B2 RhGa (Pm-3m) was studied in rSCAN, where its unit cell volume (2 atoms) equals 27.07 Å³.
Within PET-OMat-S (machine-learned potential), Ta3Hf4TiSi8 (Pmm2) is found to have a unit cell volume (Z = 1) of 269.4 Å³ and a volume per atom of 16.84 Å³.
ordered K0.5Na0.5SnBr3 (R3) was studied in r²SCAN, where its volume of the conventional unit cell (hexagonal axes, 30 atoms) equals 1107 Å³.
InNbO3 (P2_1/c) was studied in r²SCAN, where its unit cell volume equals 295.8 Å³ and its number of atoms in the cell equals 20.
Within AM05, Pb5C4Ge (I-4m2) is found to have a unit cell volume of 431.4 Å³ and a number of formula units Z of 2.
Within r²SCAN, TaNb3Ni16Al4 (P-43m) is found to have a conventional cell volume of 291.9 Å³, a number of formula units Z of 1 and a volume per atom of 12.16 Å³.
YAl2N3 (Immm) was studied in rev-vdW-DF2, where its cell volume V (Z = 2) equals 129.5 Å³ and its volume per atom equals 10.79 Å³.
Within r2SCAN+rVV10, LaBi2ScO6 (P1) is found to have a cell volume (Z = 8) of 1178 Å³ and a volume per atom of 14.73 Å³.
Within r2SCAN+rVV10, C16H12F6N2O2Pd (P-1) is found to have a volume of the conventional unit cell (78 atoms) of 793.3 Å³.
Zn2(BO3)Cl (R-3c) was studied in r²SCAN, where its cell volume V (hexagonal axes, Z = 6) equals 758.5 Å³.
Within GGA-PBEsol, Mg4Au3Ga (P4/mmm) is found to have a unit cell volume of 140.7 Å³ and a number of atoms in the cell of 8.
HfSnO4 (Cmmm) was studied in SevenNet-0 (machine-learned potential), where its unit-cell volume equals 151.8 Å³ and its number of atoms in the cell equals 12.